{"compound": "GeO", "space_group": "#29", "system": "O-site S (S(O)), Δμ at the growth limit of lowest defect ΔH_f", "method": "r2SCAN+rVV10 with HSE06 band edges", "remark": "further charges may be stable", "formation energy with Fermi level at valence band top (charge 0) [eV]": 0.61, "formation energy with Fermi level at valence band top (charge -2) [eV]": 5.08}
{"compound": "Hf₃ZrO₈", "space_group": "#1", "system": "Zr-site Nd (Nd(Zr)), Δμ at the growth limit of lowest defect ΔH_f", "method": "r2SCAN with HSE06 band edges", "formation energy with Fermi level at valence band top (charge +1) [eV]": 2.10, "formation energy with Fermi level at valence band top (charge 0) [eV]": 2.20, "formation energy with Fermi level at valence band top (charge -1) [eV]": 3.07}
{"compound": "enargite Cu₃AsS₄", "system": "S self-interstitial (Sᵢ), Δμ at the growth limit of lowest defect ΔH_f", "method": "r2SCAN with HSE06 band edges", "remark": "further charges may be stable", "formation energy with Fermi level at valence band top (charge 0) [eV]": 2.11, "formation energy with Fermi level at valence band top (charge -1) [eV]": 3.36}
{"compound": "C₄H₅AgN₂", "space_group": "#14", "system": "N-site P (P(N)), 4e (0.34, 0.75, 0.36), μ_i from equilibrium with the host's decomposition phases", "method": "r2SCAN+rVV10 with HSE06 band edges", "remark": "further charges may be stable", "formation energy with Fermi level at valence band top (charge +1) [eV]": 2.62, "formation energy with Fermi level at valence band top (charge 0) [eV]": 2.33}
{"compound": "RbBe₂P₃O₁₀", "space_group": "#15", "system": "Be self-interstitial (Beᵢ), Δμ at the growth limit of lowest defect ΔH_f", "method": "r2SCAN with HSE06 band edges", "formation energy with Fermi level at valence band top (charge +2) [eV]": -3.71, "formation energy with Fermi level at valence band top (charge 0) [eV]": 3.78, "formation energy with Fermi level at valence band top (charge -1) [eV]": 10.17, "formation energy with Fermi level at valence band top (charge -3) [eV]": 21.68, "formation energy with Fermi level at valence band top (charge -4) [eV]": 29.45}
{"compound": "Ca₄GeN₄", "space_group": "#14", "system": "Ge-site Ni (Ni(Ge)), Δμ at the growth limit of lowest defect ΔH_f", "method": "r2SCAN with HSE06 band edges", "formation energy with Fermi level at valence band top (charge 0) [eV]": 2.08, "formation energy with Fermi level at valence band top (charge -1) [eV]": 3.69}
{"compound": "MgZn₇Se₈", "space_group": "#216", "system": "Se self-interstitial (Seᵢ), Δμ at the growth limit of lowest defect ΔH_f", "method": "r2SCAN with HSE06 band edges", "formation energy with Fermi level at valence band top (charge +2) [eV]": 1.60, "formation energy with Fermi level at valence band top (charge +1) [eV]": 1.87, "formation energy with Fermi level at valence band top (charge 0) [eV]": 2.23, "formation energy with Fermi level at valence band top (charge -1) [eV]": 5.68, "formation energy with Fermi level at valence band top (charge -2) [eV]": 7.74}
{"compound": "PtSnTe", "space_group": "Pca21", "system": "Se on Te's site, in the growth that favours it most", "method": "r2SCAN with HSE06 band edges", "formation energy with Fermi level at valence band top (charge 0) [eV]": 0.17}
{"compound": "Cu₂ZnSiTeS₃", "space_group": "#8", "system": "missing Zn atom (v(Zn)), Δμ at the growth limit of lowest defect ΔH_f", "method": "r2SCAN with HSE06 band edges", "formation energy with Fermi level at valence band top (charge 0) [eV]": 1.47, "formation energy with Fermi level at valence band top (charge -1) [eV]": 1.59, "formation energy with Fermi level at valence band top (charge -2) [eV]": 2.12}
{"compound": "PbSb2O6-type CaSb₂O₆", "space_group": "#162", "system": "O-site F (F(O)), Δμ at the growth limit of lowest defect ΔH_f", "method": "r2SCAN with HSE06 band edges", "remark": "further charges may be stable", "formation energy with Fermi level at valence band top (charge +1) [eV]": -2.17, "formation energy with Fermi level at valence band top (charge -1) [eV]": 6.36}
{"compound": "alpha-SrCN₂", "system": "Sr-site Ba (Ba(Sr)), Δμ at the growth limit of lowest defect ΔH_f", "method": "r2SCAN with HSE06 band edges", "formation energy with Fermi level at valence band top (charge 0) [eV]": 0.24, "formation energy with Fermi level at valence band top (charge -1) [eV]": 5.61, "formation energy with Fermi level at valence band top (charge -2) [eV]": 9.85}
{"compound": "PdSeO₃", "space_group": "#11", "system": "H at an interstitial site (Hᵢ), Δμ from equilibrium with the host's decomposition products", "method": "r2SCAN+rVV10 with HSE06 band edges", "formation energy with Fermi level at valence band top (charge +1) [eV]": 0.10, "formation energy with Fermi level at valence band top (charge 0) [eV]": 1.26, "formation energy with Fermi level at valence band top (charge -1) [eV]": 3.51}
{"compound": "CaBi₂HfO₆", "space_group": "#146", "system": "Ca-site Li (Li(Ca)), Δμ at the growth limit of lowest defect ΔH_f", "method": "r2SCAN with HSE06 band edges", "remark": "further charges may be stable", "formation energy with Fermi level at valence band top (charge +2) [eV]": -0.95, "formation energy with Fermi level at valence band top (charge +1) [eV]": -0.14, "formation energy with Fermi level at valence band top (charge -1) [eV]": 1.92}
{"compound": "Ga2SbP", "space_group": "I-42d", "system": "P on Ga's site, in the growth that favours it most", "method": "r2SCAN with HSE06 band edges", "formation energy with Fermi level at valence band top (charge +2) [eV]": 1.47, "formation energy with Fermi level at valence band top (charge +1) [eV]": 1.88, "formation energy with Fermi level at valence band top (charge 0) [eV]": 2.64, "formation energy with Fermi level at valence band top (charge -1) [eV]": 3.90, "formation energy with Fermi level at valence band top (charge -2) [eV]": 5.27}
{"compound": "MgCdTe2", "space_group": "Cm", "system": "Mg vacancy, site 2a at 0.25 0 0.75, in the growth that favours it most", "method": "r2SCAN+rVV10 with HSE06 band edges", "remark": "further charges may be stable", "formation energy with Fermi level at valence band top (charge +2) [eV]": 1.54, "formation energy with Fermi level at valence band top (charge 0) [eV]": 2.29, "formation energy with Fermi level at valence band top (charge -1) [eV]": 2.66, "formation energy with Fermi level at valence band top (charge -2) [eV]": 3.72}
{"compound": "Rb₂GeS₃", "space_group": "#12", "system": "missing S atom (v(S)), Wyckoff 4i, x = 0.39, y = 0, z = 0.59, growth conditions giving the defect its lowest formation energy", "method": "r2SCAN+rVV10 with HSE06 band edges", "remark": "further charges may be stable", "formation energy with Fermi level at valence band top (charge +2) [eV]": -0.65, "formation energy with Fermi level at valence band top (charge +1) [eV]": -0.25, "formation energy with Fermi level at valence band top (charge 0) [eV]": 0.72}
{"compound": "Zn₄Te₃Se", "space_group": "#215", "system": "Te self-interstitial (Teᵢ), Δμ at the growth limit of lowest defect ΔH_f", "method": "r2SCAN+rVV10 with HSE06 band edges", "formation energy with Fermi level at valence band top (charge +3) [eV]": 3.03, "formation energy with Fermi level at valence band top (charge +2) [eV]": 2.19, "formation energy with Fermi level at valence band top (charge +1) [eV]": 2.12, "formation energy with Fermi level at valence band top (charge -1) [eV]": 4.95}
{"compound": "KNdS2", "space_group": "R-3m", "system": "Co on Nd's site, in the growth that favours it most", "method": "r2SCAN+rVV10 with HSE06 band edges", "formation energy with Fermi level at valence band top (charge -2) [eV]": 5.72}
{"compound": "SrCF", "space_group": "#12", "system": "F-site O (O(F)), Δμ at the growth limit of lowest defect ΔH_f", "method": "r2SCAN with HSE06 band edges", "formation energy with Fermi level at valence band top (charge +1) [eV]": -0.78, "formation energy with Fermi level at valence band top (charge -1) [eV]": 4.75}
{"compound": "Cu2CdSiSe2S2", "space_group": "C2", "system": "interstitial H, in the growth that favours it most", "method": "r2SCAN with HSE06 band edges", "formation energy with Fermi level at valence band top (charge +1) [eV]": 0.90, "formation energy with Fermi level at valence band top (charge -1) [eV]": 2.97}
{"compound": "SrCuSeF", "space_group": "P4/nmm", "system": "F vacancy, in the growth that favours it most", "method": "r2SCAN with HSE06 band edges", "formation energy with Fermi level at valence band top (charge +1) [eV]": 0.81, "formation energy with Fermi level at valence band top (charge 0) [eV]": 2.48, "formation energy with Fermi level at valence band top (charge -1) [eV]": 5.47}
{"compound": "SrTiSiO5", "space_group": "C2/c", "system": "Al on Si's site, in the growth that favours it most", "method": "r2SCAN with HSE06 band edges", "formation energy with Fermi level at valence band top (charge +3) [eV]": -0.86, "formation energy with Fermi level at valence band top (charge +1) [eV]": 1.36, "formation energy with Fermi level at valence band top (charge 0) [eV]": 1.86, "formation energy with Fermi level at valence band top (charge -1) [eV]": 2.94}
{"compound": "SrAgP", "space_group": "P63/mmc", "system": "Dy on Ag's site, in the growth that favours it most", "method": "r2SCAN with HSE06 band edges", "remark": "further charges may be stable", "formation energy with Fermi level at valence band top (charge +2) [eV]": 1.89, "formation energy with Fermi level at valence band top (charge +1) [eV]": 2.76, "formation energy with Fermi level at valence band top (charge 0) [eV]": 3.65}
{"compound": "BaSi₆ON₈", "space_group": "#44", "system": "H at an interstitial site (Hᵢ), Δμ at the growth limit of lowest defect ΔH_f", "method": "r2SCAN with HSE06 band edges", "formation energy with Fermi level at valence band top (charge +1) [eV]": -1.10, "formation energy with Fermi level at valence band top (charge -1) [eV]": 5.09}
{"compound": "Rb2Li14Pb3O14", "space_group": "Immm", "system": "interstitial H, in the growth that favours it most", "method": "r2SCAN with HSE06 band edges", "remark": "further charges may be stable", "formation energy with Fermi level at valence band top (charge +1) [eV]": -1.28, "formation energy with Fermi level at valence band top (charge -1) [eV]": 4.59}
{"compound": "InGa2Te3", "space_group": "C2/m", "system": "Sb on Te's site, site 4i at 0.16 0 0.69, in the growth that favours it most", "method": "r2SCAN+rVV10 with HSE06 band edges", "formation energy with Fermi level at valence band top (charge 0) [eV]": 0.92, "formation energy with Fermi level at valence band top (charge -1) [eV]": 1.07}
{"compound": "NdBi₂O₄I", "space_group": "#123", "system": "Nd-on-Bi antisite defect (Nd(Bi)), Δμ at the growth limit of lowest defect ΔH_f", "method": "r2SCAN with HSE06 band edges", "remark": "Its formation energy is below zero at every Fermi level, so either the crystal takes up this defect in bulk, or a competing phase that would limit it isn't listed", "formation energy with Fermi level at valence band top (charge +2) [eV]": 0.50, "formation energy with Fermi level at valence band top (charge 0) [eV]": -0.14}
{"compound": "smithsonite (ZnCO3)", "space_group": "R-3c", "system": "Li on Zn's site, in the growth that favours it most", "method": "r2SCAN with HSE06 band edges", "remark": "further charges may be stable", "formation energy with Fermi level at valence band top (charge 0) [eV]": 1.41, "formation energy with Fermi level at valence band top (charge -1) [eV]": 2.40}
{"compound": "Sr2P6O17", "space_group": "P21", "system": "F on O's site, site 2a at 0.23 0.98 0.04, in the growth that favours it most", "method": "r2SCAN with HSE06 band edges", "formation energy with Fermi level at valence band top (charge +1) [eV]": -2.73, "formation energy with Fermi level at valence band top (charge 0) [eV]": 2.09, "formation energy with Fermi level at valence band top (charge -1) [eV]": 5.73}
{"compound": "RuPS", "space_group": "#14", "system": "missing S atom (v(S)), Δμ at the growth limit of lowest defect ΔH_f", "method": "r2SCAN with HSE06 band edges", "formation energy with Fermi level at valence band top (charge +2) [eV]": 2.02, "formation energy with Fermi level at valence band top (charge +1) [eV]": 2.44, "formation energy with Fermi level at valence band top (charge 0) [eV]": 3.14, "formation energy with Fermi level at valence band top (charge -1) [eV]": 4.09, "formation energy with Fermi level at valence band top (charge -2) [eV]": 5.08}
{"compound": "Sr₆TiO₈", "space_group": "#225", "system": "O self-interstitial (Oᵢ), Δμ at the growth limit of lowest defect ΔH_f", "method": "r2SCAN with HSE06 band edges", "formation energy with Fermi level at valence band top (charge +1) [eV]": 0.25, "formation energy with Fermi level at valence band top (charge 0) [eV]": 1.00, "formation energy with Fermi level at valence band top (charge -1) [eV]": 3.55, "formation energy with Fermi level at valence band top (charge -2) [eV]": 6.27}
{"compound": "Cu₃In₂GaSe₆", "space_group": "#5", "system": "Se-site F (F(Se)), Wyckoff 4c, x = 0.23, y = 0.38, z = 0.49, in the chemical potential limit that most favors the defect", "method": "r2SCAN with HSE06 band edges", "remark": "further charges may be stable", "formation energy with Fermi level at valence band top (charge +1) [eV]": 0.73, "formation energy with Fermi level at valence band top (charge -1) [eV]": 2.48}